Simulation summary

Q: What does DFT (r2SCAN) give for Hf3Zr2Sn2 in #12?
A: The number of 5d electrons per hafnium atom in filled states is 3.1, the occupied Hf 5d band centre relative to E_F is -1.69 eV, the number of 4d electrons per zirconium atom in filled states is 3.1, the occupied Zr 4d band centre relative to E_F is -1.62 eV, the number of 5s electrons per tin atom in filled states is 1.3 and the occupied Sn 5s band centre relative to E_F is -8.17 eV.

Q: What does DFT (r2SCAN) give for Ti6CoIn2 in P-62m?
A: The number of 3d electrons per titanium atom in filled states is 2.9, the occupied Ti 3d band centre relative to E_F is -1.20 eV, the number of 3d electrons per cobalt atom in filled states is 7.9, the occupied Co 3d band centre relative to E_F is -2.31 eV, the number of 5s electrons per indium atom in filled states is 1.2 and the occupied In 5s band centre relative to E_F is -5.85 eV.

Q: What does DFT (r2SCAN) give for RbNi(CN)2Br in #139?
A: The number of 4p electrons per rubidium atom in filled states is 6.0, the occupied Rb 4p band centre relative to the VBM is -10.54 eV, the number of 3d electrons per nickel atom in filled states is 8.4, the occupied Ni 3d band centre relative to the VBM is -2.18 eV, the number of 2p electrons per carbon atom in filled states is 2.5 and the occupied C 2p band centre relative to the VBM is -4.64 eV.

Task: estimate the r²SCAN+rVV10 result for C2H2KN9 in #14.
Answer: number of 3p electrons per potassium atom in filled states 6.0, occupied K 3p band centre relative to the VBM -11.83 eV, number of 2p electrons per carbon atom in filled states 1.9, occupied C 2p band centre relative to the VBM -6.14 eV, number of 2p electrons per nitrogen atom in filled states 3.2 and occupied N 2p band centre relative to the VBM -4.24 eV

Q: What does r²SCAN+rVV10 give for C6H2Ag2N2O4 in #78?
A: The number of 2p electrons per nitrogen atom in filled states is 3.3, the occupied N 2p band centre relative to the VBM is -5.26 eV, the number of 1s electrons per hydrogen atom in filled states is 0.6 and the occupied H 1s band centre relative to the VBM is -6.65 eV.

Q: What does DFT (r2SCAN) give for Y2Co4GaGe3 in #115?
A: The number of 4p electrons per gallium atom in filled states is 2.3, the occupied Ga 4p band centre relative to E_F is -3.55 eV, the number of 4s electrons per germanium atom in filled states is 1.4, the occupied Ge 4s band centre relative to E_F is -9.21 eV, the number of 4p electrons per germanium atom in filled states is 3.1 and the occupied Ge 4p band centre relative to E_F is -3.42 eV.

Task: estimate the DFT (r2SCAN) result for K4W2O6S2·3H2O in #15.
Answer: number of 3p electrons per potassium atom in filled states 6.0, occupied K 3p band centre relative to the VBM -11.51 eV, number of 5d electrons per tungsten atom in filled states 3.5, occupied W 5d band centre relative to the VBM -3.53 eV, number of 2p electrons per oxygen atom in filled states 4.9 and occupied O 2p band centre relative to the VBM -2.61 eV

Q: What does r²SCAN+rVV10 give for Sr2GaBiP in P21/m?
A: The number of 4s electrons per gallium atom in filled states is 1.3, the occupied Ga 4s band centre relative to E_F is -6.96 eV, the number of 4p electrons per gallium atom in filled states is 2.4, the number of 6s electrons per bismuth atom in filled states is 1.7, the occupied Bi 6s band centre relative to E_F is -11.21 eV and the number of 6p electrons per bismuth atom in filled states is 4.0.

Task: estimate the DFT (r2SCAN) result for LaInGe2 in #123.
Answer: number of 5p electrons per indium atom in filled states 1.6, occupied In 5p band centre relative to E_F -3.49 eV, number of 4s electrons per germanium atom in filled states 1.5, occupied Ge 4s band centre relative to E_F -7.96 eV, number of 4p electrons per germanium atom in filled states 2.5 and occupied Ge 4p band centre relative to E_F -2.46 eV

Q: What does r²SCAN+U give for CrIrSbO6 in #102?
A: The number of 3d electrons per chromium atom in filled states is 4.0, the occupied Cr 3d band centre relative to the VBM is -3.18 eV, the number of 5d electrons per iridium atom in filled states is 6.7, the occupied Ir 5d band centre relative to the VBM is -3.57 eV, the number of 5s electrons per antimony atom in filled states is 0.7 and the occupied Sb 5s band centre relative to the VBM is -9.63 eV.

Q: What does DFT (r2SCAN) give for AlV3O9 in #15?
A: The number of 3p electrons per aluminum atom in filled states is 0.6, the occupied Al 3p band centre relative to the VBM is -4.01 eV, the number of 3d electrons per vanadium atom in filled states is 2.9, the occupied V 3d band centre relative to the VBM is -3.36 eV, the number of 2p electrons per oxygen atom in filled states is 4.8 and the occupied O 2p band centre relative to the VBM is -2.32 eV.

Q: What does DFT (r2SCAN) give for Mn4GaAlC2 in #187?
A: The number of 3d electrons per manganese atom in filled states is 5.6, the occupied Mn 3d band centre relative to E_F is -2.83 eV, the number of 4s electrons per gallium atom in filled states is 1.2, the occupied Ga 4s band centre relative to E_F is -6.85 eV, the number of 4p electrons per gallium atom in filled states is 2.4 and the occupied Ga 4p band centre relative to E_F is -3.97 eV.